Na5AlP2O8F2 (P-3, no. 147), T = 300 K by r²SCAN → phonon frequency below which 50% of the heat is carried for a grain size of 100 nm 53 cm-1, phonon frequency below which 90% of the heat is carried for a grain size of 100 nm 255 cm-1
double perovskite strontium aluminum niobate by r2SCAN0 → calculated Eg 5.73 eV
Pb2SrBaO6 (Pmc2_1, no. 26), (100)-oriented surface by r²SCAN → surface ionization potential 4.54 eV
RuY (P6_3/mmc, no. 194) by optPBE-vdW → wavenumber of the lowest-lying optical phonon at the Brillouin zone centre (negative if imaginary) 85.93 cm-1
NpUAc2N6 (Fm-3m, no. 225) by HSE06 → calculated minimum vertical gap between the valence and conduction bands 1.66 eV
amorphous Zr50N35Ta10Si5 by r²SCAN (remark: a learned potential made the glass) → density 7.46 g/cm3
SnAgPd4, (100) thin film, thickness ≈ 8 Å, indices referred to the ordered cell, Ni substituted for the outermost Pd by PBEsol → DOS near EF (about ±0.2 eV) 1.057 states/eV per atom, spin polarisation near the Fermi level -13.65 %, maximum local spin moment 0.126 μB
Ti2S (Pnma) by r²SCAN → second-order elastic constant C11 273 GPa, second-order elastic constant C12 125 GPa, second-order elastic constant C13 31.4 GPa, second-order elastic constant C22 267 GPa, second-order elastic constant C23 119 GPa, second-order elastic constant C33 223 GPa